Compound, Space group, System, Functional, Remark, Result
H6K2Ti, "P-62m, #189", -, PBEsol, -, electron effective mass m* 2.27 m₀
Cr(110) on Ti2N(111), -, -, r²SCAN+rVV10, -, ideal work of separation 3.49 J/m2; adhesion energy W_ad (capped at twice the metal's surface energy) 3.49 J/m2; contact angle θ 84 deg; separation between the metal and substrate slabs 2.02 Å
Au3Cu5Zn3, "Cm, #8", -, r2SCAN, -, average QTAIM atomic volume of Cu 12.3 Å3; average QTAIM atomic volume of Au 19.5 Å3; average QTAIM atomic volume of Zn 12.0 Å3
Ga2Li2MgPd2Zn, "P-4m2, #115", -, r2SCAN, -, lightness in the CIE L*a*b* color space 84; colour parameter a* 12; CIELAB b* 25; chroma in the CIE L*a*b* colour space 28
AuK2Sb, "Cmcm, #63", -, r²SCAN+rVV10, -, theoretical E_g 1.19 eV
Ag2Mg, "Cmcm, #63", -, r2SCAN, -, density of electronic states at ε_F 0.30 per eV per atom
CaS4Zr2, "Cmcm, #63", -, r2SCAN, -, real part of the dielectric constant at a wavelength of 633 nm 6.5; imaginary dielectric function ε_2(633 nm) 6.8
Ag4AuPd4, "I4/mmm, #139", -, r2SCAN, -, interband part of Im ε(ω) at a photon energy of 0.5 eV 41; interband part of Im ε(ω) at a photon energy of 0.75 eV 25; interband part of Im ε(ω) at a photon energy of 1 eV 21; interband part of Im ε(ω) at a photon energy of 1.25 eV 22; interband part of Im ε(ω) at a photon energy of 1.5 eV 20; interband part of Im ε(ω) at a photon energy of 2 eV 17
Ge2O6Ta, "P-31m, #162", -, r2SCAN, -, E_form -2.09 eV per atom
B3Ca5FO9, "Cm, #8", "Er_Ca defect, Wyckoff position 4b at (0.11, 0.38, 0.29), most favourable chemical potential limit for the defect", r²SCAN with HSE06 band edges, -, defect formation energy of the +1 charge state for E_F at the valence band edge -3.53 eV; defect formation energy of the -1 charge state for E_F at the valence band edge 7.13 eV
EuY(BO3)2, R-3, -, r2SCAN, -, hull distance 47 meV per atom; cohesive energy 6.73 eV per atom; ρ 4.85 g/cm^3
Bi2I2SSe, "Pm, #6", -, r²SCAN+rVV10, -, E_form -0.47 eV per atom
GaSe8TiV3, "R3m, #160", -, r²SCAN with spin–orbit coupling, -, hardness parameter κ 2.02; upper limit of the energy product 13 kJ/m³; total spin magnetisation (μ₀M_spin) 0.25 T
B2GaO6Sc, "R-3, #148", -, r2SCAN, -, electron Fröhlich coupling constant 4.28; stabilisation energy of the electron polaron 361 meV; Fröhlich α (holes) 4.40; binding energy E_pol of a hole polaron 373 meV; ⟨ħω_LO⟩ 80 meV
Bi2Hf6Hg, "P-62m, #189", -, r2SCAN, -, density of electronic states g(E) within roughly 0.2 eV on either side of the Fermi level 0.505 states/eV per atom
Fe2MnV, "F-43m, #216", -, r²SCAN with spin–orbit coupling, -, orbital moment of V for a-axis magnetisation -0.025 μ_B; orbital moment of Mn for a-axis magnetisation 0.009 μ_B
OOsPY, "P4/nmm, #129", -, r2SCAN, -, lightness in the CIE L*a*b* color space 71; colour parameter a* -5; CIELAB b* 7; chroma in the CIE L*a*b* colour space 9
Ba4C2CuNaO10, "I-42m, #121", -, r2SCAN, -, "root mean square atomic displacement (Na, ∥ c, 298 K) 0.097 Å; root-mean-square displacement of sodium perpendicular to the c axis at 298 K 0.088 Å; root mean square atomic displacement (Ba, ∥ c, 298 K) 0.090 Å; root-mean-square displacement of barium perpendicular to the c axis at 298 K 0.089 Å; root mean square atomic displacement (Cu, ∥ c, 298 K) 0.081 Å; root-mean-square displacement of copper perpendicular to the c axis at 298 K 0.066 Å"
C2CeNi, "Amm2, #38", "double counting: fixed, bands: r2scan, kelvin: 600", r²SCAN+DMFT at 600 K with a fixed double counting and no 4f levels on trivalent Ce, -, magnetic-ion contribution to the states at the poorer edge of the DMFT gap (0 if there is no gap or a wide band sets it) 0.00 %
BaLaNO, "Pmc2_1, #26", -, r2SCAN, -, conduction-band density-of-states effective mass 0.49 m₀; effective density of states in the conduction band at 300 K 8.5e+18 cm^-3; energy offset of the second conduction band from the first 0.77 eV; hole effective mass m_h* 1.7 m₀; m_h* (DOS) 2.3 m₀; effective density of states in the valence band at 300 K 8.5e+19 cm^-3
O6Sc2TiV, "R3, #146", -, r²SCAN+U shifted to the HSE06 gap, -, theoretical offset of the absorption onset above the band gap 0.07 eV; direct optical absorption onset E_onset at 10 μm⁻¹ 2.05 eV; 589 nm absorption coefficient due to k-conserving transitions 21 per μm; ideal solar conversion efficiency of a 0.5 micron thick PV cell without phonon-assisted absorption 17.2 %
C12H14CaN2O8, "C2/m, #12", -, r²SCAN+rVV10, -, 1s-projected electron count per H site in the occupied bands 0.6; H 1s-band center vs. VBM (occupied states) -6.16 eV
NdRh3Si2, "Imma, #74", -, r2SCAN, -, V_zz at the Si nucleus -3.32 ×10²¹ V/m²; η_Q(Si) 0.75
S2Sr, "I4/mcm, #140", Br_S defect, HSE06, -, (+1/0) defect level above the top of the valence band 0.77 eV; (+1/0) defect level below the bottom of the conduction band 1.58 eV; (0/-1) defect level above the top of the valence band 0.95 eV; (0/-1) defect level below the bottom of the conduction band 1.40 eV
TiCuGa, P63/mmc, -, r2SCAN, -, 4p-projected electron count per Ga site in the occupied bands 2.8; occupied Ga 4p band centre relative to E_F -3.01 eV
Bi4F13K, "I-4, #82", "O_F defect, 2c site (0, 0.5, 0.25)", r²SCAN with HSE06 band edges, further charges may be stable, emission FWHM at 300 K for electron capture in charge state 0 0.71 eV
Hf2S3Te, "P3m1, #156", -, r²SCAN+D3(BJ), -, cell volume per atom 24.3 Å3/atom
Ba3O9Sc4, "R-3m, #166", "v_O⁰ defect, Wyckoff position 18h (0.16, 0.84, 0.78), in the O-rich limit", r2SCAN, -, formation energy before relaxation 6.75 eV; total moment difference (final − initial) 0.0 μ_B
Ag2GeSe4Zn, "I-42m, #121", -, PET-OMAD-S (machine-learned potential), -, E_form -0.26 eV per atom
AlPd5Zn2, "Pbam, #55", -, r2SCAN, -, magnitude of e²qQ/h at the Al site 5.18 MHz; highest ν_NQR(Al) 1.45 MHz
Al4Sc3Y, "Pmma, #51", -, r2SCAN, -, V_zz at the Y nucleus 2.98 ×10²¹ V/m²; η_Q(Y) 0.31
Cs2NbTe3, Cmcm, -, r²SCAN+rVV10 shifted to the HSE06 gap, -, theoretical offset of the absorption onset above the band gap 0.29 eV; direct optical absorption onset E_onset at 10 μm⁻¹ 1.79 eV; 589 nm absorption coefficient due to k-conserving transitions 4.6 per μm; ideal solar conversion efficiency of a 0.5 micron thick PV cell without phonon-assisted absorption 24.3 %